Simulation summary

1. cubic copper nitride: MACE-MPA-0 (machine-learned potential) cell volume 55.56 Å³, number of formula units Z 1, volume per atom 13.89 Å³
2. CaCl2 (calcium chloride) in #166: MACE-MPA-0+D3(BJ) (machine-learned potential) cell volume (hexagonal axes, 9 atoms) 242.2 Å³, volume per atom 26.91 Å³
3. Sc3In2YN6 in #38: SevenNet-l3i5 (machine-learned potential) unit cell volume (Z = 2) 303.2 Å³, volume per atom 12.63 Å³
4. Sr3Ga11 in #71: r²SCAN unit cell volume 594.4 Å³, number of formula units Z 2